{"compound": "trigonal Ti3O(0001) on a rhombohedral InSe(0001) substrate", "method": "r2SCAN+rVV10 with HSE06 band edges", "remark": "this method failed a lab check: a barrier's change between two metals on one substrate", "electron barrier [eV]": 0.55, "hole barrier [eV]": 0.57}